Calculated properties

LiCdO (P-3m1) by HSE06 hybrid DFT -> mass per unit volume 5.87 g/cm^3
LaPdBi (F-43m) by r2SCAN meta-GGA -> mass per unit volume 9.05 g/cm^3, decomposition energy ΔEd (compound minus competing phases) -91 meV/atom
BaGa2GeS6 (BGGS) (P1, no. 1) by r2SCAN meta-GGA -> mass per unit volume 3.80 g/cm^3, decomposition energy ΔEd (compound minus competing phases) -9 meV/atom, atomisation energy per atom 4.04 eV/atom [experiment: BaGa2GeS6 (trigonal, R3): density = 3.89 g/cm³ (calculated from lattice parameters, X-ray)]
C15 Pt2Pu by GGA-PBE -> mass per unit volume 18.29 g/cm^3, decomposition energy ΔEd (compound minus competing phases) -84 meV/atom, atomisation energy per atom 5.65 eV/atom, DOS at EF 3.20 per eV per atom